Q: What does r²SCAN give for Ruddlesden–Popper Ti2Sr3O7 (101) (a half-occupied layer of Sr termination above O, Sr and O, from the bulk band edges)?
A: The surface electron affinity (EA) is 1.95 eV.